As2 Ge2 Mg2 P1 Sb1 (space group No. 5)
functional: PBEsol
cell volume V: 405.8 Å³
number of atoms in the cell: 16

C1 Ge1 O1 S1 Si1 (space group No. 9)
functional: PBE
volume of the conventional unit cell (Z = 4): 346.9 Å³

orthoferrite SmFeO3 (space group Pnma)
functional: r2SCAN
unit cell volume: 232.4 Å³
number of formula units Z: 4

Be2 Hg1 Te4 Zn1 (space group No. 156)
functional: r2SCAN
volume of the unit cell: 217.0 Å³
number of formula units Z: 1

Bi1 Cd2 Cs2 Sb1 (space group No. 25)
functional: r²SCAN+rVV10
cell volume V: 245.6 Å³
number of atoms in the cell: 6

Mo1 S4 W1 (space group No. 12)
functional: PBE+D3(BJ)
cell volume: 416.3 Å³
number of formula units Z: 4

Ag1 Cd1 Ga1 Se1 Te2 (space group No. 9)
functional: PBEsol
unit-cell volume: 702.0 Å³
number of atoms in the cell: 24

Al3 Ce1 Zn6 (space group No. 63)
functional: r2SCAN
unit cell volume: 678.0 Å³
number of atoms in the cell: 40

Bi1 Pd1 (space group No. 194)
functional: PET-MAD-S 1.6 (machine-learned potential)
conventional cell volume: 90.57 Å³
number of atoms in the cell: 4

Bi2 O6 Pd1 Zn1 (space group No. 146)
functional: r2SCAN
volume of the conventional unit cell (hexagonal axes, Z = 3): 379.5 Å³

O6 Ru1 Sr2 Zr1 (space group No. 53)
functional: vdW-DF2
unit-cell volume: 283.2 Å³
number of formula units Z: 2
volume per atom: 14.16 Å³

Ca2 Se4 Ti1 (space group No. 62)
functional: r2SCAN
unit cell volume: 821.8 Å³
number of formula units Z: 4

WMoSe4 (space group Pmmn)
functional: r²SCAN+D3(BJ)-ATM
cell volume (12 atoms): 249.5 Å³

Ta1 Te6 Zr2 (space group No. 12)
functional: r²SCAN+rVV10
volume of the unit cell: 534.8 Å³
number of formula units Z: 2

Br2 Li4 N1 Na1 (space group No. 166)
functional: HSE06
unit cell volume (hexagonal axes, 24 atoms): 396.2 Å³
volume per atom: 16.51 Å³

hcp Ca
functional: PBEsol
cell volume (2 atoms): 81.49 Å³

D022 TiAl3
functional: PBEsol
volume of the conventional unit cell (Z = 2): 124.8 Å³

WAl2 (space group Fm-3m)
functional: revTPSS
unit cell volume: 221.7 Å³
number of atoms in the cell: 12

Cs2 F11 Np2 (space group No. 8)
functional: r2SCAN
unit cell volume (30 atoms): 572.7 Å³

As2 Ge1 (space group No. 55)
functional: rev-vdW-DF2
cell volume (24 atoms): 573.0 Å³

Cu2 K1 O4 Y1 (space group No. 123)
functional: r2SCAN
volume of the unit cell (Z = 1): 104.1 Å³

Hg1 Se3 Te2 Zn4 (space group No. 160)
functional: PBEsol
unit cell volume (hexagonal axes): 770.5 Å³
number of formula units Z: 3

Ba2 Hg1 N1 Pt1 (space group No. 123)
functional: BEEF-vdW
unit cell volume (5 atoms): 137.4 Å³
volume per atom: 27.47 Å³

Co14 Fe1 Ge1 (space group No. 123)
functional: r2SCAN
conventional cell volume (16 atoms): 177.0 Å³
volume per atom: 11.06 Å³